Crystal & Symmetry & Method & Result \\
\hline
Ca$_3$SbCl$_3$ & No. 221 & DFT-PBEsol & cell volume 203.7 Å³; number of formula units Z 1; volume per atom 29.09 Å³ \\
La$_4$Ni$_4$As$_2$SbP & No. 44 & vdW-DF2 & cell volume 552.4 Å³; number of formula units Z 2 \\
CaSbTe$_2$F & No. 129 & rev-vdW-DF2 & cell volume 269.5 Å³; number of atoms in the cell 10 \\
SrAl & No. 63 & DFT-r2SCAN & cell volume 271.4 Å³; number of atoms in the cell 8; volume per atom 33.92 Å³ \\
Sr$_9$Ge$_3$N$_2$ & No. 164 & DFT-r2SCAN & cell volume 410.2 Å³; number of atoms in the cell 14 \\
CoNiGeSi & Pmn21 & revPBE & cell volume 103.4 Å³; number of atoms in the cell 8 \\
Ga$_2$SiTe & No. 164 & r²SCAN+rVV10 & cell volume 204.2 Å³; number of formula units Z 2 \\
InNb6S8 & P-3 & DFT-r2SCAN & cell volume 275.4 Å³; number of formula units Z 1 \\